Simulation summary

Crystal & Space group & Theory & Result \\
\hline
Hf$_2$NbC$_3$ & #194 & r2SCAN & volume of the conventional unit cell 147.2 Å³; number of formula units Z 2 \\
CsRbTlAsTe$_3$ & #198 & r²SCAN+rVV10 & volume of the conventional unit cell 1123 Å³; number of formula units Z 4 \\
FeNi2MgN & P4/mmm & r2SCAN & volume of the conventional unit cell (5 atoms) 55.80 Å³; volume per atom 11.16 Å³ \\
ordered Mg$_2$In$_{2.5}$Al$_{0.5}$ & #123 & r2SCAN & cell volume V 223.9 Å³; number of atoms in the cell 10 \\
LaPt$_4$In & #65 & r2SCAN & unit-cell volume 234.7 Å³; number of formula units Z 2; volume per atom 19.56 Å³ \\
Mo$_4$BS$_8$Br$_3$ & #174 & r²SCAN+D3 & unit cell volume (16 atoms) 346.4 Å³ \\
NaYbS$_2$ & #166 & r2SCAN & unit cell volume (hexagonal axes, Z = 3) 264.1 Å³; volume per atom 22.01 Å³ \\
Zr$_2$FeZn$_3$ & #166 & MACE-MPA-0 (machine-learned potential) & conventional cell volume (hexagonal axes, Z = 3) 289.6 Å³ \\
Ca2Ir3Ge & R-3m & r2SCAN & unit cell volume (hexagonal axes, 18 atoms) 318.8 Å³ \\
GaTeCl & #58 & PBE & volume of the conventional unit cell 397.8 Å³; number of formula units Z 4 \\
PdSnSe$_4$ & #12 & LDA & unit cell volume (12 atoms) 263.5 Å³; volume per atom 21.96 Å³ \\
Cd$_3$HgZn$_2$Se$_6$ & #1 & PBEsol & unit cell volume (Z = 1) 313.7 Å³ \\
La$_3$WO$_6$(BO$_3$) & #173 & r2SCAN & volume of the unit cell 380.0 Å³; number of atoms in the cell 28 \\
NaMg$_5$ & #191 & HSE06 & cell volume V (Z = 1) 162.6 Å³ \\
InAlSb2 & Pmm2 & PBE & unit cell volume (4 atoms) 104.2 Å³ \\
Mg2Zn3Te5 & I-4m2 & r2SCAN & unit cell volume 612.2 Å³; number of formula units Z 2 \\
CuSi2P2 & P1 & r2SCAN & unit cell volume (10 atoms) 177.5 Å³ \\
In$_3$GaAsBi$_3$ & #160 & r2SCAN & cell volume (hexagonal axes, 24 atoms) 823.6 Å³ \\
KCrSeTe & #160 & r2SCAN & unit cell volume (hexagonal axes, 12 atoms) 318.1 Å³ \\
Sr2Pt2Ga & C2/m & r2SCAN & unit-cell volume 237.1 Å³; number of atoms in the cell 10 \\
MgAl2Te2S2 & P-3m1 & r2SCAN & unit cell volume (Z = 1) 188.5 Å³ \\
Li2ZrMoO6 & R-3 & LDA & unit cell volume (hexagonal axes, Z = 3) 313.9 Å³ \\
TiLi & #129 & PW91 & unit-cell volume (4 atoms) 73.26 Å³ \\
Ni$_6$CSn$_2$ & #189 & LDA & unit-cell volume (9 atoms) 105.2 Å³; volume per atom 11.68 Å³ \\
CsNa$_3$ & #123 & PBE+D3(BJ) & cell volume V 201.8 Å³; number of formula units Z 1 \\
PON & #5 & r2SCAN & volume of the unit cell 346.0 Å³; number of atoms in the cell 36 \\
Sn$_2$C$_{13}$Si & #156 & GFN1-xTB (tight binding) & volume of the unit cell (16 atoms) 135.7 Å³; volume per atom 8.484 Å³ \\
Cd2HgSSe2 & P3m1 & PBEsol+D3(BJ) & volume of the conventional unit cell (Z = 1) 161.9 Å³ \\
SrPbPI & #25 & rVV10 & conventional cell volume 176.5 Å³; number of formula units Z 1; volume per atom 44.12 Å³ \\
BaSrTiZrO$_6$ & #216 & MACE-MPA-0 (machine-learned potential) & unit cell volume 553.7 Å³; number of formula units Z 4; volume per atom 13.84 Å³ \\
In$_4$As$_3$N & #215 & rVV10 & unit cell volume (8 atoms) 209.1 Å³ \\
WNb5 & C2/m & PET-OMat-S (machine-learned potential) & unit cell volume 214.5 Å³; number of formula units Z 2; volume per atom 17.87 Å³ \\